First-principles data

Within r²SCAN with HSE06 band edges, a cobalt substitutional on cadmium (Co_Cd) in chalcopyrite cadmium silicon arsenide is found to have a zero phonon line (hole capture at charge -1) of 0.98 eV, a relaxation energy (hole capture at charge -1) of 0.17 eV, a mean phonon energy (hole capture at charge -1) of 22 meV, a lower bound on the Huang Rhys factor (hole capture at charge -1) of 7.9, a classical barrier to nonradiative capture (hole capture at charge -1) of 0.94 eV and an emission peak if radiative (hole capture at charge -1) of 0.80 eV.
Within r²SCAN+rVV10 with HSE06 band edges, Ge on Cd's site in Cd2GeSiAs4 [I-4] (site 2a at 0 0 0) is found to have a zero phonon line (electron capture at charge +2) of 0.53 eV, a relaxation energy (electron capture at charge +2) of 0.16 eV, a mean phonon energy (electron capture at charge +2) of 23 meV, a lower bound on the Huang Rhys factor (electron capture at charge +2) of 6.8, a classical barrier to nonradiative capture (electron capture at charge +2) of 0.22 eV and an emission peak if radiative (electron capture at charge +2) of 0.37 eV.